DFT results

At the r²SCAN level, YMgAu$_4$Ga$_2$ (R$\bar{3}$m, rhombohedral) shows an E$_{hull}$ of 55 meV per atom, a cohesion energy of 3.70 eV/atom, a density of states at the Fermi energy of 0.33 per eV per atom, an unenhanced Sommerfeld coefficient γ of 6.32 mJ/(mol K²), a mass density of 11.58 g/cm³ and a formation energy per atom including spin-orbit coupling of -0.555 eV/atom. According to r²SCAN, La$_2$PtAgGe$_4$ (Amm2, orthorhombic) has an E$_{hull}$ of 37 meV per atom, a cohesion energy of 4.76 eV/atom, a density of states at the Fermi energy of 0.33 per eV per atom, an unenhanced Sommerfeld coefficient γ of 6.24 mJ/(mol K²), a mass density of 8.31 g/cm³ and a formation energy per atom including spin-orbit coupling of -0.767 eV/atom. At the PBEsol+DMFT level, Sc$_3$TiN$_4$ (Cmmm, orthorhombic) shows a Sommerfeld coefficient γ of 3.400 mJ/(mol K²). At the r²SCAN, harmonic level, InGa$_2$AlO$_6$ (P2$_1$/m, monoclinic) shows an edge wavenumber ratio ν$_{high}$/ν$_{low}$ for the first gap in the r2SCAN lattice vibration spectrum (1 in the absence of a gap) of 1, a zero-point energy (r2SCAN) of 74.2 meV per atom and a phonon entropy at 298 K calculated with r2SCAN of 169 J/(mol K). At the PBEsol+DMFT level, TaNbCo$_2$P$_2$ (Pmn2$_1$, orthorhombic) shows a Sommerfeld coefficient γ of 13.218 mJ/(mol K²). According to r²SCAN, LaRu2GeSi (I4mm) has an E$_{hull}$ of 0.0 meV per atom, a cohesion energy of 5.86 eV/atom, a density of states at the Fermi energy of 0.38 per eV per atom, an unenhanced Sommerfeld coefficient γ of 4.50 mJ/(mol K²) and a mass density of 8.01 g/cm³. According to r²SCAN+rVV10, La$_3$Sb$_2$O (Pnma, orthorhombic) has an E$_{hull}$ of 39 meV per atom, a cohesion energy of 5.58 eV/atom, a density of states at the Fermi energy of 0.61 per eV per atom, an unenhanced Sommerfeld coefficient γ of 8.58 mJ/(mol K²), a mass density of 6.34 g/cm³ and a formation energy per atom including spin-orbit coupling of -2.058 eV/atom. At the r²SCAN level, Gd$_3$InO$_6$ (Cmc2$_1$, orthorhombic) shows a constant-volume heat capacity at 50 K of 42 J/(mol K), a constant-volume heat capacity at 100 K of 97 J/(mol K), a constant-volume heat capacity at 200 K of 171 J/(mol K), a constant-volume heat capacity at 298 K of 205 J/(mol K), a constant-volume heat capacity at 600 K of 237 J/(mol K) and a constant-volume heat capacity at 1000 K of 245 J/(mol K).